DFT results

When cubic RhMn3 (Pm-3m, no. 221) (biaxially strained by +2.25% in the (001) plane, cell otherwise fixed) is calculated with PBEsol+DMFT, the electronic heat capacity coefficient γ is 50.64 mJ/(mol K²).
We ran PBEsol+DMFT on CoNiAg (P3m1) (on the lattice of CoNiCu) and found that its electronic heat capacity coefficient γ is 40.71 mJ/(mol K²).
We ran PBEsol+DMFT on the (110) surface of B2 ZrCo (Pm-3m) (6.7 Å film) (remark: not the ground state) and found that its electronic heat capacity coefficient γ is 5.152 mJ/(mol K²).
When rhombohedral AuNiIrBa (R3m, no. 160) is calculated with PBEsol+DMFT, the electronic heat capacity coefficient γ is 8.760 mJ/(mol K²).
We ran PBEsol+DMFT on tetragonal NiPtRhW (I-4m2, no. 119) and found that its electronic heat capacity coefficient γ is 6.160 mJ/(mol K²).
We ran PBEsol+DMFT on the (110) surface of tetragonal InCoSc2 (P4/mmm, no. 123) (film 4.5 angstroms in thickness) and found that its electronic heat capacity coefficient γ is 8.140 mJ/(mol K²).
When the (10-10) surface of La2Rh3Ge (P63/mmc) (4.9 Å film) is calculated with PBEsol+DMFT, the electronic heat capacity coefficient γ is 24.876 mJ/(mol K²).
We ran PBEsol+DMFT on monoclinic V2W2CN3 (Pm, no. 6) and found that its electronic heat capacity coefficient γ is 10.616 mJ/(mol K²).
When Cr2Co3Ir3 (Fmmm) is calculated with PBEsol+DMFT, the electronic heat capacity coefficient γ is 55.304 mJ/(mol K²).
We ran PBEsol+DMFT on orthorhombic Ni3MnSe2S2 (Cmm2, no. 35) (cell parameters taken from CoNi3Se2S2) and found that its electronic heat capacity coefficient γ is 10.656 mJ/(mol K²).
We ran PBEsol+DMFT on orthorhombic CoScH3 (Cmcm, no. 63) and found that its electronic heat capacity coefficient γ is 4.575 mJ/(mol K²).
When C15 ZrCo2 (Fd-3m) (-0.8% uniaxial strain along [001]) is calculated with PBEsol+DMFT, the electronic heat capacity coefficient γ is 13.212 mJ/(mol K²).
When tetragonal Al2PbMn (I4/mmm, no. 139) (cell parameters taken from MnGaAl2) is calculated with PBEsol+DMFT, the electronic heat capacity coefficient γ is 54.12 mJ/(mol K²).
We ran PBEsol+DMFT on hexagonal Ti3Hf3GeSi2 (P-62m, no. 189) and found that its electronic heat capacity coefficient γ is 11.205 mJ/(mol K²).
When a slab cut parallel to the (001) plane of Fe2NiSe4 (slab thickness of about 10 Å) is calculated with PBEsol+DMFT, the electronic heat capacity coefficient γ is 46.011 mJ/(mol K²).
When tetragonal Ni2Ta3 (I4/mmm, no. 139) is calculated with PBEsol+DMFT, the electronic heat capacity coefficient γ is 8.910 mJ/(mol K²).
We ran PBEsol+DMFT on Sn2VReS8 (Imm2) and found that its electronic heat capacity coefficient γ is 5.04 mJ/(mol K²).
We ran PBEsol+DMFT on Ti4CrN4 (I4/m) and found that its electronic heat capacity coefficient γ is 14.355 mJ/(mol K²).
We ran PBEsol+DMFT on TaMo2S4 (C2/m) and found that its electronic heat capacity coefficient γ is 5.166 mJ/(mol K²).
When orthorhombic VSi2C3 (Cmc21, no. 36) (Cmc21-type order, 44% pairs of dissimilar atoms) is calculated with PBEsol+DMFT, the electronic heat capacity coefficient γ is 12.642 mJ/(mol K²).
When a (100) film of Zr2Co2Sn (about 11 Å thick (on the ordered crystal's own axes)) is calculated with PBEsol+DMFT, the electronic heat capacity coefficient γ is 9.285 mJ/(mol K²).
We ran PBEsol+DMFT on cubic AlCoCuTi (F-43m, no. 216) (cell parameters taken from TiIrCoAl) and found that its electronic heat capacity coefficient γ is 12.444 mJ/(mol K²).
When W2Nb (Cmcm) (-2.4% biaxial strain in the (100) plane) is calculated with PBEsol+DMFT, the electronic heat capacity coefficient γ is 3.138 mJ/(mol K²).
We ran PBEsol+DMFT on rhombohedral Ni9Y2La (R-3m, no. 166) and found that its electronic heat capacity coefficient γ is 50.94 mJ/(mol K²).